1. monoclinic Sb2SSeTe in P21/m: LDA unit cell volume 272.2 Å³, number of formula units Z 2, volume per atom 27.22 Å³
2. trigonal PbCdS2 in P3m1: rVV10 unit cell volume 210.3 Å³, number of formula units Z 2
3. CoGaS in Pmn21: PET-OMat-S (machine-learned potential) unit cell volume (Z = 2) 87.67 Å³
4. trigonal ScAgS2 in P3m1: PBEsol unit cell volume (Z = 1) 80.31 Å³
5. monoclinic NiC2N2SeS in Cm: BEEF-vdW unit cell volume (14 atoms) 256.6 Å³
6. tetragonal CuSnO2 in P4mm: PBE+D3(BJ) unit cell volume (4 atoms) 60.35 Å³
7. trigonal AlBNSb in P3m1: rev-vdW-DF2 unit cell volume 135.5 Å³, number of atoms in the cell 8
8. triclinic Gd2Ni2O5 in P-1: r2SCAN+U unit cell volume (72 atoms) 905.0 Å³, volume per atom 12.57 Å³
9. orthorhombic selenium(VI) oxide (SeO3) in Cmcm: HSE06+D3 unit cell volume (16 atoms) 337.1 Å³, volume per atom 21.07 Å³
10. InGa4P2Sb3 in I-4m2: PBEsol unit cell volume 521.7 Å³, number of formula units Z 2
11. orthorhombic Au6ZnAl2 in Fmmm: r2SCAN unit cell volume (Z = 4) 591.1 Å³
12. rhombohedral BaRhCl6 in R-3m: MS0 unit cell volume (hexagonal axes) 620.2 Å³, number of atoms in the cell 24
13. cubic Y6AlGaCN in F-43m: LDA unit cell volume (Z = 4) 840.4 Å³
14. monoclinic SrSbH in P21/m: r2SCAN unit cell volume 155.9 Å³, number of formula units Z 2
15. CaZrMn4Si4 in C2/m: PBEsol unit cell volume (Z = 2) 293.2 Å³
16. orthorhombic CSi7 in Amm2: GFN1-xTB (tight binding) unit cell volume 305.2 Å³, number of formula units Z 2, volume per atom 19.07 Å³
17. Li2HgSn2F12 in R-3: r2SCAN+rVV10 unit cell volume (hexagonal axes) 627.3 Å³, number of atoms in the cell 51, volume per atom 12.30 Å³
18. BaZn2Al3 in P6/mmm: r2SCAN unit cell volume (Z = 1) 124.6 Å³
19. Pb2HgF6 in Immm: PBEsol unit cell volume 288.9 Å³, number of formula units Z 2, volume per atom 16.05 Å³
20. orthorhombic Na2Te3 in Cmce: PBE+D3(BJ) unit cell volume (20 atoms) 608.5 Å³
21. orthorhombic ErRhGe in Pnma: r2SCAN unit cell volume (Z = 4) 218.3 Å³
22. trigonal MnNi3Ga2 in P-3m1: HSE06 (remark: doubtful) unit cell volume 74.34 Å³, number of formula units Z 1, volume per atom 12.39 Å³
23. K2NbCl2Br4 in C2/m: MACE-MPA-0 (machine-learned potential) unit cell volume (18 atoms) 598.4 Å³
24. trigonal TlGeSbI6 in P312: revTPSS unit cell volume 386.4 Å³, number of atoms in the cell 9